DFT results

crystal	symmetry	system	theory	remark	WF [eV]
orthorhombic In5La3	Cmcm, #63	(001) surface plane, terminated by LaIn3 over In	r2SCAN meta-GGA	-	3.6
hexagonal Bi2FeLu6	P-62m, #189	(10-10) surface plane	r²SCAN+rVV10	-	3.3
tetragonal SnGa4Sb3	I-42m, #121	(101) surface plane	r2SCAN meta-GGA	-	4.4
hexagonal PdSrAs	P6_3/mmc, #194	(10-12) surface plane, terminated by PdAs over 2 Sr	r2SCAN meta-GGA	-	3.8
rhombohedral In2MgLi5	R-3m, #166	(0001) surface plane	r2SCAN meta-GGA	-	3.0
L12 Fe3Ge	-	(311) surface plane, 6.5 Å film	DFT (PBEsol)	-	4.5
orthorhombic RuSrSi2	Cmcm, #63	(061) surface plane	r2SCAN meta-GGA	-	3.5
orthorhombic ZrGe2 (zirconium digermanide)	Cmcm, #63	(131) surface plane	r2SCAN meta-GGA	-	4.3
orthorhombic Sn5Sr	Immm, #71	(010) surface plane, 13.9 Å film	DFT-LDA	doubtful: the k-mesh, or the interpolation on it, may be too coarse	4.0
monoclinic Rh2Th5	C2/c, #15	(110) surface plane	r2SCAN meta-GGA	-	3.0
orthorhombic Al5Ru6W	Cmmm, #65	(021) surface plane, terminated by a half-occupied layer of Ru over Al, Ru, Al, Ru and W	r2SCAN meta-GGA	-	4.5
tetragonal Pd3Sc2Y	P4/mmm, #123	(110) surface plane, 4.7 Å film	HSE06 hybrid DFT	-	3.2
tetragonal Zn5Cu2Ni	I4/mmm, #139	(001) surface plane, terminated by a half-occupied layer of Zn over NiZn	r2SCAN meta-GGA	-	4.2
Ta2Se	P4/nmm	sheet, 3 layers	r²SCAN+D3(BJ)	-	3.7
orthorhombic Ir3ZrMg2	Cmmm, #65	(110) surface plane	r2SCAN meta-GGA	-	4.0
orthorhombic Cd2PtBa	Cmcm, #63	(100) surface plane, terminated by Cd2PtBa over Cd2PtBa	r2SCAN meta-GGA	-	3.0